First-principles data

formula & space group & theory & result \\
\hline
LaHfGe (lanthanum hafnium germanide) & I4/mmm, No. 139 & DFT-r2SCAN & states at the Fermi level per eV per atom of its element (La 5d) 0.51; states at the Fermi level per eV per atom of its element (La 4f) 0.049; states at the Fermi level per eV per atom of its element (Hf 5d) 0.78; states at the Fermi level per eV per atom of its element (Ge 4s) 0.006; states at the Fermi level per eV per atom of its element (Ge 4p) 0.12 \\
Ba2Cu12Zn5 & R-3m & DFT-r2SCAN & states at the Fermi level per eV per atom of its element (Ba 5d) 1.18; states at the Fermi level per eV per atom of its element (Cu 3d) 0.12; states at the Fermi level per eV per atom of its element (Zn 3d) 0.013 \\